crystal & space group & functional & result \\
\hline
AlNi$_2$Hf$_2$As & I-42d & DFT-PBEsol & unit cell volume (24 atoms) 394.6 Å³ \\
Mg$_2$Ge$_2$SbP$_3$ & C2 & hybrid DFT (HSE06) & volume of the conventional unit cell 384.2 Å³; number of formula units Z 2 \\
NbNa$_2$Se$_2$ & R3m & r²SCAN+rVV10 & unit cell volume (hexagonal axes) 350.4 Å³; number of formula units Z 3 \\
In$_2$Pd$_9$Ta & P4/mmm & DFT (r2SCAN) & cell volume V 188.6 Å³; number of formula units Z 1 \\
SrLiN & Pnma & optB86b-vdW & unit cell volume 197.2 Å³; number of formula units Z 4 \\
TaNbN$_2$ & P-6m2 & PET-OMat-S (machine-learned potential) & cell volume 44.10 Å³; number of formula units Z 1 \\
PdLa$_2$Mg$_2$ & I4/mmm & hybrid DFT (HSE06) & unit cell volume 277.4 Å³; number of formula units Z 2 \\
ZrRhCuSi2 & I-4m2 & DFT-PBEsol & volume of the unit cell 145.0 Å³; number of formula units Z 2 \\
Sn$_3$Se$_2$S$_4$ & P-1 & PET-OMAD-S+D3(BJ) (machine-learned potential) & unit cell volume (Z = 1) 197.4 Å³ \\
Li$_{24}$Zr$_6$O$_{29}$ & P1 & r²SCAN+rVV10 & volume of the conventional unit cell 555.8 Å³; number of formula units Z 1 \\
MgScIr4 & F-43m & SCAN+rVV10 & unit cell volume 377.5 Å³; number of formula units Z 4 \\
HfSnO$_4$ & Pnc2 & DFT-PBEsol & unit cell volume (Z = 2) 144.0 Å³; volume per atom 12.00 Å³ \\
CuPt-ordered In$_{0.5}$Al$_{0.5}$P & R3m & MACE-MPA-0+D3(BJ) (machine-learned potential) & cell volume V (hexagonal axes, 12 atoms) 275.2 Å³ \\
NaCd4P3 & R-3m & r²SCAN+rVV10 & unit cell volume (hexagonal axes, 24 atoms) 536.4 Å³; volume per atom 22.35 Å³ \\
NbAgP$_2$ & R-3m & DFT-PBEsol & conventional cell volume (hexagonal axes) 197.0 Å³; number of atoms in the cell 12; volume per atom 16.42 Å³ \\
Nb$_5$Si & Cmmm & hybrid DFT (HSE06) & volume of the unit cell 204.5 Å³; number of atoms in the cell 12 \\